## Mg2Hg2SF6 (space group Fd-3m)
r²SCAN shifted to the HSE06 gap results
photon energy at which the direct absorption coefficient reaches 10 μm⁻¹: 5.66 eV
direct absorption coefficient at 589 nm: 0.00 per μm
photovoltaic efficiency limit of a 0.5 μm film from direct optical transitions: 0.0 %

## cubic PdKF3 (space group Pm-3m)
r²SCAN shifted to the HSE06 gap results
photon energy at which the direct absorption coefficient reaches 10 μm⁻¹: 4.04 eV
direct absorption coefficient at 589 nm: 0.00 per μm
photovoltaic efficiency limit of a 0.5 μm film from direct optical transitions: 0.0 %

## cubic ScAgFr2Br6 (space group Fm-3m)
r²SCAN+rVV10 shifted to the HSE06 gap results
photon energy at which the direct absorption coefficient reaches 10 μm⁻¹: 4.38 eV
direct absorption coefficient at 589 nm: 0.00 per μm
photovoltaic efficiency limit of a 0.5 μm film from direct optical transitions: 0.0 %

## Y2Tc2O7 (space group Fd-3m)
r²SCAN shifted to the HSE06 gap results
photon energy at which the direct absorption coefficient reaches 10 μm⁻¹: 3.43 eV
direct absorption coefficient at 589 nm: 0.00 per μm
photovoltaic efficiency limit of a 0.5 μm film from direct optical transitions: 4.0 %

## CaUF6 (space group Fm-3m)
r²SCAN+U shifted to the HSE06 gap results
photon energy at which the direct absorption coefficient reaches 10 μm⁻¹: 6.93 eV
direct absorption coefficient at 589 nm: 0.00 per μm
photovoltaic efficiency limit of a 0.5 μm film from direct optical transitions: 0.0 %

## RbAg3Ca4F12 (space group Im-3)
r²SCAN shifted to the HSE06 gap results
photon energy at which the direct absorption coefficient reaches 10 μm⁻¹: 7.59 eV
direct absorption coefficient at 589 nm: 0.00 per μm
photovoltaic efficiency limit of a 0.5 μm film from direct optical transitions: 0.0 %

## Ba2PmUO6 (space group Fm-3m)
r²SCAN+U shifted to the HSE06 gap results
photon energy at which the direct absorption coefficient reaches 10 μm⁻¹: 5.90 eV
direct absorption coefficient at 589 nm: 0.00 per μm
photovoltaic efficiency limit of a 0.5 μm film from direct optical transitions: 0.0 %

## cubic ScLiK2Br6 (space group Fm-3m)
r²SCAN+rVV10 shifted to the HSE06 gap results
photon energy at which the direct absorption coefficient reaches 10 μm⁻¹: 4.76 eV
direct absorption coefficient at 589 nm: 0.00 per μm
photovoltaic efficiency limit of a 0.5 μm film from direct optical transitions: 0.0 %

## cubic Mn3CaCs4F12 (space group Im-3m)
r²SCAN+U shifted to the HSE06 gap results
photon energy at which the direct absorption coefficient reaches 10 μm⁻¹: 7.64 eV
direct absorption coefficient at 589 nm: 0.00 per μm
photovoltaic efficiency limit of a 0.5 μm film from direct optical transitions: 0.0 %

## orthorhombic TiK2SeS2 (space group Cmcm)
r²SCAN+rVV10 shifted to the HSE06 gap results
photon energy at which the direct absorption coefficient reaches 10 μm⁻¹: 2.16 eV
photovoltaic efficiency limit of a 0.5 μm film from direct optical transitions: 24.4 %

## cubic N2H8PuCl6 (space group Fm-3m)
r²SCAN+rVV10 shifted to the HSE06 gap results
photon energy at which the direct absorption coefficient reaches 10 μm⁻¹: 4.90 eV
direct absorption coefficient at 589 nm: 0.00 per μm
photovoltaic efficiency limit of a 0.5 μm film from direct optical transitions: 1.2 %

## orthorhombic MnRbAsO (space group Pmc21)
r²SCAN shifted to the HSE06 gap results
photon energy at which the direct absorption coefficient reaches 10 μm⁻¹: 0.70 eV
photovoltaic efficiency limit of a 0.5 μm film from direct optical transitions: 20.5 %

## cubic IrAgCs2F6 (space group Fm-3m)
r²SCAN shifted to the HSE06 gap with spin–orbit coupling results
photon energy at which the direct absorption coefficient reaches 10 μm⁻¹: 5.47 eV
direct absorption coefficient at 589 nm: 0.00 per μm
photovoltaic efficiency limit of a 0.5 μm film from direct optical transitions: 0.1 %

## cubic silver hexafluoroantimonate (space group Ia-3)
r²SCAN shifted to the HSE06 gap results
photon energy at which the direct absorption coefficient reaches 10 μm⁻¹: 5.41 eV
direct absorption coefficient at 589 nm: 0.00 per μm
photovoltaic efficiency limit of a 0.5 μm film from direct optical transitions: 0.0 %

## cubic HgNaF3 (space group P213)
r²SCAN shifted to the HSE06 gap results
photon energy at which the direct absorption coefficient reaches 10 μm⁻¹: 5.13 eV
direct absorption coefficient at 589 nm: 0.00 per μm
photovoltaic efficiency limit of a 0.5 μm film from direct optical transitions: 0.4 %

## orthorhombic C4H4N2NiO10V4 (space group Cmcm)
r²SCAN+rVV10 shifted to the HSE06 gap results
photon energy at which the direct absorption coefficient reaches 10 μm⁻¹: 1.68 eV
photovoltaic efficiency limit of a 0.5 μm film from direct optical transitions: 28.8 %

## Ba3Lu2Zn5O11 (space group F-43m)
r²SCAN shifted to the HSE06 gap results
photon energy at which the direct absorption coefficient reaches 10 μm⁻¹: 4.99 eV
direct absorption coefficient at 589 nm: 0.00 per μm
photovoltaic efficiency limit of a 0.5 μm film from direct optical transitions: 0.0 %

## cubic InK3F6 (space group Pn-3)
r²SCAN shifted to the HSE06 gap results
photon energy at which the direct absorption coefficient reaches 10 μm⁻¹: 8.37 eV
direct absorption coefficient at 589 nm: 0.00 per μm
photovoltaic efficiency limit of a 0.5 μm film from direct optical transitions: 0.0 %